Calculated properties

* PtGeO4 (space group C2/m): r²SCAN+rVV10 distance to the convex hull 119 meV per atom, cohesive energy 4.77 eV per atom, calculated density 8.21 g/cm³, heat of formation with spin-orbit effects included -1.181 eV per atom
* Cs2LiMo3F12 (space group R-3m): r²SCAN+U distance to the convex hull 10 meV per atom, calculated density 4.25 g/cm³
* RbBiBe2Cl8 (space group R-3): r²SCAN+rVV10 distance to the convex hull 25 meV per atom, cohesive energy 3.46 eV per atom, calculated density 3.36 g/cm³, heat of formation with spin-orbit effects included -1.617 eV per atom
* NaSr2SbBr8 (space group P2/m): r²SCAN+rVV10 distance to the convex hull 61 meV per atom, cohesive energy 3.31 eV per atom, calculated density 3.86 g/cm³, heat of formation with spin-orbit effects included -1.666 eV per atom
* MgB2C2 (space group Pnnm): DFT-r2SCAN distance to the convex hull 0.0 meV per atom, cohesive energy 6.09 eV per atom, calculated density 2.53 g/cm³
* Li4CoCrO6 (space group C2): r²SCAN+U distance to the convex hull 61 meV per atom, calculated density 3.98 g/cm³
* C11H10BrN3O (space group P-1): r²SCAN+rVV10 distance to the convex hull 306 meV per atom, cohesive energy 4.92 eV per atom, calculated density 1.78 g/cm³
* CsMnIO6 (space group P312): DFT-r2SCAN distance to the convex hull 0.0 meV per atom, cohesive energy 3.71 eV per atom, calculated density 4.52 g/cm³, heat of formation with spin-orbit effects included -1.230 eV per atom
* SrMn3Br8 (space group R-3m): r²SCAN+U+rVV10 distance to the convex hull 50 meV per atom, calculated density 4.21 g/cm³
* RbNaSnF6 (space group P-31c): DFT-r2SCAN distance to the convex hull 20 meV per atom, cohesive energy 4.10 eV per atom, calculated density 3.35 g/cm³, heat of formation with spin-orbit effects included -2.946 eV per atom
* CoMn2Br6 (space group C2/m): r²SCAN+U+rVV10 distance to the convex hull 60 meV per atom, calculated density 4.56 g/cm³
* Cs2U3S8 (space group C2/m): r²SCAN+rVV10 distance to the convex hull 38 meV per atom, cohesive energy 5.03 eV per atom, calculated density 4.66 g/cm³, heat of formation with spin-orbit effects included -1.654 eV per atom
* CoSnF4 (space group P-1): r²SCAN+U distance to the convex hull 24 meV per atom, calculated density 5.08 g/cm³, heat of formation with spin-orbit effects included -2.362 eV per atom
* ZnIBr2 (space group P1): r²SCAN+rVV10 distance to the convex hull 34 meV per atom, cohesive energy 2.25 eV per atom, calculated density 4.44 g/cm³, heat of formation with spin-orbit effects included -0.721 eV per atom
* NiPaF6 (space group Fm-3m): r²SCAN+U distance to the convex hull 85 meV per atom, calculated density 4.54 g/cm³, heat of formation with spin-orbit effects included -3.413 eV per atom
* Cs3SrCu2(SCN)7 (space group I-42m): DFT-r2SCAN distance to the convex hull 147 meV per atom, cohesive energy 4.77 eV per atom, calculated density 2.89 g/cm³ [measured: Cs3SrCu2(SCN)7 (tetragonal): density 2.882 g/cm³ (single crystal)]
* W2MoTe4Se2 (space group P3m1): r²SCAN+rVV10 distance to the convex hull 51 meV per atom, cohesive energy 4.54 eV per atom, calculated density 8.48 g/cm³, heat of formation with spin-orbit effects included -0.272 eV per atom
* KBiCdBr6 (space group P-31c): r²SCAN+rVV10 distance to the convex hull 23 meV per atom, cohesive energy 2.67 eV per atom, calculated density 4.44 g/cm³, heat of formation with spin-orbit effects included -1.106 eV per atom
* Rb2TlTiCl6 (space group Pmmn): r²SCAN+U+rVV10 distance to the convex hull 37 meV per atom, calculated density 3.31 g/cm³, heat of formation with spin-orbit effects included -1.880 eV per atom
* C14H12AgN3O5 (space group P-1): r²SCAN+rVV10 distance to the convex hull 353 meV per atom, cohesive energy 4.96 eV per atom, calculated density 2.02 g/cm³
* K2LiTbCl6 (space group P2_1/c): r²SCAN+rVV10 (remark: 4f levels left out) distance to the convex hull 25 meV per atom, calculated density 2.94 g/cm³
* MnH2Cl4 (space group C2/m): r²SCAN+U+rVV10 distance to the convex hull 24 meV per atom, calculated density 2.39 g/cm³
* Zn3CoFe8O16 (space group P-4m2): r²SCAN+U distance to the convex hull 3 meV per atom, calculated density 5.27 g/cm³
* YBiCu2O2Se2 (space group P4mm): DFT-r2SCAN distance to the convex hull 60 meV per atom, cohesive energy 4.57 eV per atom, calculated density 7.59 g/cm³, heat of formation with spin-orbit effects included -1.399 eV per atom